According to HSE06, indium on the hafnium site (InHf) in a-O$_{0.625}$Al$_{0.25}$Hf$_{0.125}$ (remark: this method missed its lab check; a learned potential made the glass) has a standard deviation over sites of the vertical level above valence band (charge 0 to -1) of 0.46 eV, a standard deviation over sites of the vertical level above valence band (charge -2 to -1) of 0.86 eV and a standard deviation over sites of the vertical level above valence band (charge -3 to -2) of 0.47 eV.